Calculated properties

r²SCAN+U run on Fr5O6Pu in No. 12 finished: calculated Eg^dir = 2.40 eV, calculated energy gap including spin-orbit interaction = 1.89 eV
HSE06 run on F11NiRh2 in No. 45 finished: calculated Eg^dir = 0.38 eV
r²SCAN+rVV10 run on C26H34N4O6S2 in No. 2 finished: calculated Eg^dir = 3.49 eV
HSE06 run on AgCr2Cs3O8 in No. 164 finished: calculated Eg^dir = 4.17 eV, calculated energy gap including spin-orbit interaction = 4.10 eV
HSE06 run on PbGa2NpBr8 in P2/m finished: calculated Eg^dir = 1.38 eV
HSE06 run on BiIr2SbZr2 in No. 6 finished: calculated Eg^dir = 1.58 eV, calculated energy gap including spin-orbit interaction = 1.43 eV, calculated direct gap Eg,dir with spin-orbit coupling included = 1.43 eV
GW (G0W0@r²SCAN) run on paracostibite CoSSb finished: calculated Eg^dir = 0.92 eV, VBM quasiparticle weight Z = 0.70, quasiparticle renormalization factor Z at the CBM = 0.68, calculated energy gap including spin-orbit interaction = 0.88 eV, calculated direct gap Eg,dir with spin-orbit coupling included = 0.93 eV; vs measured: band gap 0.69 eV (undoped, from high-temperature resistivity, Arrhenius fit of resistivity), band gap 0.5 eV (pararammelsbergite type, thermal gap, from data above 600 K, resistivity vs temperature)
HSE06 run on CrNa4O5 in No. 79 finished: calculated Eg^dir = 2.63 eV, calculated energy gap including spin-orbit interaction = 2.58 eV
HSE06 run on F6InNaPd in No. 163 finished: calculated Eg^dir = 4.65 eV
r²SCAN+rVV10 run on PtF4 in Cmce finished: calculated Eg^dir = 0.52 eV, calculated energy gap including spin-orbit interaction = 0.56 eV
HSE06 run on Br6CdKLa in No. 163 finished: calculated Eg^dir = 4.77 eV, calculated energy gap including spin-orbit interaction = 4.63 eV, calculated direct gap Eg,dir with spin-orbit coupling included = 4.63 eV
HSE06 run on C11H11N3O2 in No. 9 finished: calculated Eg^dir = 4.07 eV, calculated energy gap including spin-orbit interaction = 3.96 eV